compound; symmetry; case; functional; remark; result
Sb4 Te3; R-3m; at T = 300 K; r2SCAN+rVV10; -; "cubic forces at classical thermal displacements percent of harmonic 21; four phonon percent of heat carrying phonons scattering 12; tunnelling percent of conductivity 15"
Bi2 Si1 Ta3; P-1; -; DFT (r2SCAN); -; volume 23 Å³/atom
Rb3Bi(AsO4)2; P-3m1; -; hybrid DFT (HSE06); -; calculated band gap 4.0 eV
Ag1 Cr4 In1 Se8; F-43m; -; hybrid DFT (HSE06); -; calculated band gap 0.7 eV
CoPd5Pb4Se4; P2/m; double counting: fixed, bands: pbesol, kelvin: 600; PBEsol+DMFT at 600 K with a fixed double counting; -; magnetic ions' share of the states at the poorer edge of the gap by DMFT, taken as 0 if there is no gap or a wide band sets it 0.00 %
FeTaSe3; P21/m; -; rVV10; not the ground state; bulk modulus 41 GPa
BaMg2Bi2; Fddd; -; r2SCAN + SOC; -; "valence spin splitting 0.00 meV; valence spin splitting coefficient α 0.00 eV Å; conduction spin splitting 0.00 meV; conduction spin splitting coefficient α 0.00 eV Å"
ScTiSbO6; P-31c; F on O's site, in the growth that favours it most; r2SCAN with HSE06 band edges; -; formation energy with Fermi level in mid gap -0.13 eV
Lu2 O6 W1; P2_12_12_1; lutetium self-interstitial; DD-RSH-CAM; further charges may be stable; "transition level above valence band (+3/+2) 4.08 eV; transition level below conduction band (+3/+2) 2.07 eV; transition level above valence band (+2/+1) 4.44 eV; transition level below conduction band (+2/+1) 1.71 eV"
NbAl; Cmmm; -; DFT (r2SCAN); -; "elastic constant (C44) 80.8 GPa; elastic constant (C55) 135 GPa; elastic constant (C66) 135 GPa"
La4 Sc1; I4/mmm; -; DFT (r2SCAN); -; formation energy 0.0 eV/atom
Ga2 S2 Se2 Zn1; C2; -; DFT (r2SCAN); -; "electron Frohlich coupling 0.506; electron polaron binding 18 meV; electron polaron mass 0.23 m_e; hole Frohlich coupling 0.949; hole polaron binding 33 meV; hole polaron mass 0.62 m_e"